r²SCAN+rVV10 predicts that orthorhombic Bi2GeS4 [Pnma] has a formation energy relative to the convex hull of 60 meV/atom, a cohesive energy Ec of 3.42 eV atom⁻¹, a density ρ of 5.98 g/cm3 and a formation enthalpy with spin-orbit coupling of -0.259 eV atom⁻¹.
r²SCAN+rVV10 gives triclinic GaAsSeS3 [P1] a formation energy relative to the convex hull of 87 meV/atom, a cohesive energy Ec of 3.33 eV atom⁻¹ and a density ρ of 3.66 g/cm3.
r²SCAN+U predicts that 6H-Ba3NiRu2O9 has a formation energy relative to the convex hull of 0.0 meV/atom and a density ρ of 6.68 g/cm3.
r²SCAN+rVV10 predicts that Ca2IClF2 [P4mm] has a formation energy relative to the convex hull of 21 meV/atom, a cohesive energy Ec of 4.81 eV atom⁻¹, a density ρ of 3.82 g/cm3 and a formation enthalpy with spin-orbit coupling of -3.315 eV atom⁻¹.
r²SCAN+U gives ZnV2O(PO4)2 [Pnma] a formation energy relative to the convex hull of 56 meV/atom and a density ρ of 3.89 g/cm3.
r²SCAN+U+rVV10 gives monoclinic GeV2I6 [C2/m] a formation energy relative to the convex hull of 5 meV/atom, a density ρ of 5.13 g/cm3 and a formation enthalpy with spin-orbit coupling of -0.596 eV atom⁻¹.
r2SCAN predicts that CsBC4N4 [I41/a] has a formation energy relative to the convex hull of 385 meV/atom, a cohesive energy Ec of 5.69 eV atom⁻¹ and a density ρ of 2.01 g/cm3. Experiment gives CsBC4N4 (phase not stated) a density of 2.013 g/cm³ (from X-ray cell).
r²SCAN+rVV10 predicts that triclinic Tl4Sn5S12 [P-1] has a formation energy relative to the convex hull of 15 meV/atom, a cohesive energy Ec of 3.54 eV atom⁻¹, a density ρ of 5.57 g/cm3 and a formation enthalpy with spin-orbit coupling of -0.472 eV atom⁻¹. Measurements on it find a density of 5.57 g/cm³ (triclinic, calculated from X-ray cell).
r2SCAN gives orthorhombic BaReH9 [Cmcm] a formation energy relative to the convex hull of 0.0 meV/atom, a cohesive energy Ec of 3.13 eV atom⁻¹, a density ρ of 4.88 g/cm3 and a formation enthalpy with spin-orbit coupling of -0.340 eV atom⁻¹. In experiments on BaReH9 (P63/mmc), the density is 4.86 g/cm³.
r2SCAN predicts that monoclinic Li4P2O7 [P21/c] has a formation energy relative to the convex hull of 0.0 meV/atom, a cohesive energy Ec of 5.08 eV atom⁻¹ and a density ρ of 2.37 g/cm3.
r²SCAN+rVV10 predicts that orthorhombic Cs4AuBr3 [Cmmm] has a formation energy relative to the convex hull of 60 meV/atom, a cohesive energy Ec of 2.99 eV atom⁻¹, a density ρ of 4.30 g/cm3 and a formation enthalpy with spin-orbit coupling of -1.547 eV atom⁻¹.
r²SCAN+rVV10 gives triclinic Cs2TeSe8 [P-1] a formation energy relative to the convex hull of 46 meV/atom, a cohesive energy Ec of 2.79 eV atom⁻¹, a density ρ of 4.57 g/cm3 and a formation enthalpy with spin-orbit coupling of -0.456 eV atom⁻¹.
r²SCAN+U predicts that CsCrF6 [R-3m] has a formation energy relative to the convex hull of 0.0 meV/atom and a density ρ of 3.54 g/cm3.
r²SCAN+rVV10 gives triclinic TlHg2PuBr8 [P-1] a formation energy relative to the convex hull of 72 meV/atom, a cohesive energy Ec of 2.63 eV atom⁻¹, a density ρ of 6.06 g/cm3 and a formation enthalpy with spin-orbit coupling of -0.990 eV atom⁻¹.
r2SCAN predicts that Ba2Mg2GeSi [P-6m2] has a formation energy relative to the convex hull of 91 meV/atom, a cohesive energy Ec of 3.14 eV atom⁻¹ and a density ρ of 3.82 g/cm3.
r²SCAN+rVV10 gives monoclinic Sn3GeSe4 [Pm] a formation energy relative to the convex hull of 14 meV/atom, a cohesive energy Ec of 3.56 eV atom⁻¹, a density ρ of 5.88 g/cm3 and a formation enthalpy with spin-orbit coupling of -0.397 eV atom⁻¹.
r²SCAN+U predicts that trirutile LiNiFeF6 [P42nm] has a formation energy relative to the convex hull of 0.0 meV/atom and a density ρ of 4.00 g/cm3.
r²SCAN+rVV10 predicts that monoclinic Tl2SeO3 [C2/m] has a formation energy relative to the convex hull of 14 meV/atom, a cohesive energy Ec of 3.58 eV atom⁻¹, a density ρ of 7.32 g/cm3 and a formation enthalpy with spin-orbit coupling of -0.868 eV atom⁻¹.
r²SCAN+rVV10 predicts that rhombohedral Tl3Ho3PaS8 [R-3m] (remark: 4f levels left out) has a formation energy relative to the convex hull of 32 meV/atom, a density ρ of 6.47 g/cm3, a total magnetization excluding 4f moments of 0.00 μB per formula unit and a formation enthalpy with spin-orbit coupling of -1.711 eV atom⁻¹.
r2SCAN gives monoclinic CuZnP4O12 [C2/c] a formation energy relative to the convex hull of 8 meV/atom, a cohesive energy Ec of 5.03 eV atom⁻¹ and a density ρ of 3.50 g/cm3.
r²SCAN+rVV10 gives monoclinic C5H10F2N2 [C2/c] a formation energy relative to the convex hull of 262 meV/atom, a cohesive energy Ec of 4.24 eV atom⁻¹ and a density ρ of 1.48 g/cm3.
r²SCAN+U gives KMnP3O9 [R3] a formation energy relative to the convex hull of 0.0 meV/atom and a density ρ of 2.50 g/cm3.
r²SCAN+rVV10 predicts that monoclinic Tl3PaBr7 [Cm] has a formation energy relative to the convex hull of 51 meV/atom, a cohesive energy Ec of 3.48 eV atom⁻¹, a density ρ of 6.00 g/cm3 and a formation enthalpy with spin-orbit coupling of -1.220 eV atom⁻¹.
r²SCAN+rVV10 predicts that monoclinic Na2CeAcS4 [P2/m] has a formation energy relative to the convex hull of 10 meV/atom, a cohesive energy Ec of 4.93 eV atom⁻¹, a density ρ of 4.37 g/cm3 and a formation enthalpy with spin-orbit coupling of -2.081 eV atom⁻¹.